r²SCAN+rVV10 run on LiAsTe2 (#9) finished: average volume per atom = 26.8 Å³/atom
r²SCAN+D3(BJ) run on V2Pt3Se5Te5 (Cm), sheet, 1 layer finished: energy of cleavage = 0.46 J m-2
r2SCAN run on GaLa4SiN (#63) finished: nitrogen electric field gradient (V_zz) = 3.69 ×10²¹ V/m², nitrogen electric field gradient (EFG) asymmetry parameter = 0.03, N quadrupolar coupling magnitude = 1.82 MHz, highest NQR transition frequency for N = 1.38 MHz
r²SCAN+D3(BJ) run on Hf3SSe4Te (P3m1), -1% uniaxial strain along [11-20] finished: length of lattice vector a = 3.757 Å, unit-cell parameter c = 18.84 Å, mass density = 7.337 g/cm3, mean NN distance = 2.656 Å, minimum distance from Te to its nearest neighbors = 2.862 Å, longest Te–neighbour distance in the first coordination sphere = 2.871 Å
r2SCAN run on β-AlCo, Ge in dilute solid solution (remark: it replaces Al) finished: solution energy at the solubility limit = 0.19 eV, volume change = 0.5 Å³ per solute atom
LDA run on MgZn4S4Se (R3m) finished: calculated VBM–CBM gap = 1.72 eV
SCAN+rVV10 run on GaSb4P2As3 (#119) finished: average volume per atom = 27.4 Å³/atom
r²SCAN+rVV10 run on hexagonal WN(0001)/orthorhombic MgB4(100) finished: shortest nearest-neighbour distance across the interface = 2.19 Å, dipole-induced potential shift at the interface = 1.49 eV
r²SCAN shifted to the HSE06 gap run on HfCa2S4 (#65) finished: refractive index for 589 nm light polarised parallel to the a-axis = 2.31, n_b(589 nm) = 2.39, n_c(589 nm) = 2.54
r²SCAN+D3(BJ) run on C16H8N2 (#2), 1 GPa finished: frequency of the lowest Γ-point optical mode (negative values denote imaginary frequencies) = 67.17 cm⁻¹
PET-OMat-S (machine-learned potential) run on Au4Ag2Cd2Sn (C2/m) finished: G_Hill = 18.47 GPa, Young's modulus (Voigt–Reuss–Hill average) = 51.57 GPa, maximum phonon frequency at Γ (simulation cell) = 150.6 cm⁻¹, Poisson's ratio ν_H in the Hill approximation = 0.396, polycrystalline longitudinal elastic wave velocity v_l = 2.929 km s⁻¹, transverse acoustic velocity v_T in polycrystalline form = 1.215 km s⁻¹
r²SCAN+rVV10 run on Ga2SrTe2Se2 (#66), T/K = 600 finished: median heat-carrier speed in the most thermally conductive direction = 1.5 km s⁻¹, median phonon lifetime (heat-carrying modes, κ_max direction) = 4.6 ps
r2SCAN run on In2ZnGeN4 (#31) finished: mass density = 6.58 g/cm3, E_compound − E_competing phases = 22 meV/atom, energy of cohesion = 3.86 eV/atom
r2SCAN run on Ba3GeO5 (#215) finished: elastic modulus c11 = 101 GPa, elastic modulus c12 = 65.5 GPa, elastic modulus c44 = 32.0 GPa
r²SCAN with HSE06 band edges run on ZnBeSi2N4 (I-4), Ni on Zn's site, in the growth that favours it most finished: defect formation energy of the +1 charge state for E_F at the valence band edge = 0.09 eV, defect formation energy of the 0 charge state for E_F at the valence band edge = 1.69 eV, defect formation energy of the -1 charge state for E_F at the valence band edge = 5.33 eV, defect formation energy of the -2 charge state for E_F at the valence band edge = 10.19 eV
r2SCAN run on InHf2N (#194), +2% (11-20) biaxial strain finished: frequency of the lowest Γ-point optical mode (negative values denote imaginary frequencies) = 47.68 cm⁻¹